- LaAuO [P4/nmm]: r²SCAN energy above the convex hull 0.0 meV per atom, E_coh 5.80 eV atom⁻¹, volumetric mass density 9.42 g cm⁻³, formation energy with SOC -2.381 eV atom⁻¹
- monoclinic C₅H₅N₃O [P2₁/c, no. 14]: r2SCAN+rVV10 energy above the convex hull 195 meV per atom, E_coh 4.99 eV atom⁻¹, volumetric mass density 1.61 g cm⁻³
- tetragonal Ag₂LiPS₄ [I-42m, no. 121]: r²SCAN energy above the convex hull 22 meV per atom, E_coh 3.33 eV atom⁻¹, volumetric mass density 3.73 g cm⁻³
- triclinic C₁₂H₁₄Cu₃N₁₆O₆ [P-1, no. 2]: r2SCAN+rVV10 energy above the convex hull 316 meV per atom, E_coh 4.66 eV atom⁻¹, volumetric mass density 2.10 g cm⁻³
- hexagonal SnRb₈O₆ [P6₃cm, no. 185]: r2SCAN+rVV10 energy above the convex hull 24 meV per atom, E_coh 3.24 eV atom⁻¹, volumetric mass density 4.19 g cm⁻³, formation energy with SOC -1.430 eV atom⁻¹
- cubic AgLiTe [F-43m, no. 216]: r²SCAN energy above the convex hull 11 meV per atom, E_coh 2.88 eV atom⁻¹, volumetric mass density 5.59 g cm⁻³, formation energy with SOC -0.631 eV atom⁻¹
- orthorhombic C₁₂H₁₂NaO₁₂Y [C222₁, no. 20]: r2SCAN+rVV10 energy above the convex hull 133 meV per atom, E_coh 5.20 eV atom⁻¹, volumetric mass density 2.01 g cm⁻³
- orthorhombic TaRb₃S₄ [Pnma, no. 62]: r2SCAN+rVV10 energy above the convex hull 0.0 meV per atom, E_coh 4.39 eV atom⁻¹, volumetric mass density 3.73 g cm⁻³, formation energy with SOC -1.499 eV atom⁻¹
- monoclinic Pb₂LiK₃O₆ [C2/m, no. 12]: r²SCAN energy above the convex hull 0.0 meV per atom, E_coh 3.69 eV atom⁻¹, volumetric mass density 5.94 g cm⁻³, formation energy with SOC -1.415 eV atom⁻¹
- orthorhombic VNiO₄ [Cmcm, no. 63]: r2SCAN+U energy above the convex hull 132 meV per atom, volumetric mass density 4.30 g cm⁻³
- MnIn2F4 [I4/mmm]: r2SCAN+U energy above the convex hull 126 meV per atom, volumetric mass density 4.95 g cm⁻³
- orthorhombic NbAg₃Cl₈ [C222, no. 21]: r2SCAN+rVV10 energy above the convex hull 57 meV per atom, E_coh 3.30 eV atom⁻¹, volumetric mass density 3.81 g cm⁻³
- rhombohedral CdK₃Rb₃Br₈ [R-3m, no. 166]: r2SCAN+rVV10 energy above the convex hull 32 meV per atom, E_coh 3.01 eV atom⁻¹, volumetric mass density 3.23 g cm⁻³
- orthorhombic AgLi₃Se₂ [Ibam, no. 72]: r²SCAN energy above the convex hull 18 meV per atom, E_coh 3.20 eV atom⁻¹, volumetric mass density 4.02 g cm⁻³
- hexagonal Y₆Sr₂RaO₁₂ [P-6, no. 174]: r²SCAN energy above the convex hull 8 meV per atom, E_coh 6.62 eV atom⁻¹, volumetric mass density 5.87 g cm⁻³, formation energy with SOC -3.581 eV atom⁻¹
- Pu2BrCl5 [Pm]: r2SCAN+U energy above the convex hull 3 meV per atom, volumetric mass density 5.88 g cm⁻³
- Rb7AuO2I2 [Imm2]: r2SCAN+rVV10 energy above the convex hull 103 meV per atom, E_coh 2.62 eV atom⁻¹, volumetric mass density 3.85 g cm⁻³, formation energy with SOC -1.088 eV atom⁻¹
- columbite-type NiV2O6 [Pbcn]: r2SCAN+U energy above the convex hull 7 meV per atom, volumetric mass density 4.81 g cm⁻³
- tetragonal Tl₂LiNaCl₈ [I-4, no. 82]: r2SCAN+rVV10 energy above the convex hull 37 meV per atom, E_coh 2.80 eV atom⁻¹, volumetric mass density 3.97 g cm⁻³, formation energy with SOC -1.290 eV atom⁻¹
- monoclinic ZrY₂Rb₂Se₆ [C2/m, no. 12]: r2SCAN+rVV10 energy above the convex hull 2 meV per atom, E_coh 4.87 eV atom⁻¹, volumetric mass density 4.42 g cm⁻³
- monoclinic Be₂HgBaF₈ [C2/m, no. 12]: r²SCAN energy above the convex hull 51 meV per atom, E_coh 4.63 eV atom⁻¹, volumetric mass density 4.91 g cm⁻³, formation energy with SOC -3.194 eV atom⁻¹
- sulvanite VCu₃S₄ [P-43m, no. 215]: r²SCAN energy above the convex hull 0.0 meV per atom, E_coh 4.24 eV atom⁻¹, volumetric mass density 3.95 g cm⁻³ [experiment: density 3.86 g/cm³ (sulvanite)]
- trigonal PbAgRbCl₆ [P312, no. 149]: r2SCAN+rVV10 energy above the convex hull 95 meV per atom, E_coh 2.84 eV atom⁻¹, volumetric mass density 3.58 g cm⁻³, formation energy with SOC -1.149 eV atom⁻¹
- triclinic C₃₆H₃₄O₂ [P-1, no. 2]: r2SCAN+rVV10 energy above the convex hull 159 meV per atom, E_coh 5.10 eV atom⁻¹, volumetric mass density 1.32 g cm⁻³
- TaNS [R-3m]: r2SCAN+rVV10 energy above the convex hull 0.0 meV per atom, E_coh 6.67 eV atom⁻¹, volumetric mass density 8.11 g cm⁻³, formation energy with SOC -1.263 eV atom⁻¹
- C12H12N2O2 [C2/c]: r2SCAN+rVV10 energy above the convex hull 303 meV per atom, E_coh 4.91 eV atom⁻¹, volumetric mass density 1.49 g cm⁻³
- rhombohedral LaH₂I [R-3m, no. 166]: r2SCAN+rVV10 energy above the convex hull 0.0 meV per atom, E_coh 3.71 eV atom⁻¹, volumetric mass density 5.37 g cm⁻³, formation energy with SOC -1.113 eV atom⁻¹
- rhombohedral PaFrCl₆ [R-3m, no. 166]: r2SCAN+rVV10 energy above the convex hull 0.0 meV per atom, volumetric mass density 3.97 g cm⁻³, formation energy with SOC -2.274 eV atom⁻¹
- trigonal ScBaLiBr₆ [P-31c, no. 163]: r2SCAN+rVV10 energy above the convex hull 50 meV per atom, E_coh 3.94 eV atom⁻¹, volumetric mass density 3.87 g cm⁻³
- orthorhombic VMnTlS₃ [Cmcm, no. 63]: r²SCAN energy above the convex hull 69 meV per atom, E_coh 4.08 eV atom⁻¹, volumetric mass density 5.33 g cm⁻³, formation energy with SOC -0.915 eV atom⁻¹
- Ra2LuAsO6 [Fm-3m]: r²SCAN energy above the convex hull 110 meV per atom, E_coh 5.44 eV atom⁻¹, volumetric mass density 9.46 g cm⁻³, formation energy with SOC -2.717 eV atom⁻¹
- C3H6N8Na2O4 [P-1]: r2SCAN+rVV10 energy above the convex hull 222 meV per atom, E_coh 4.41 eV atom⁻¹, volumetric mass density 1.86 g cm⁻³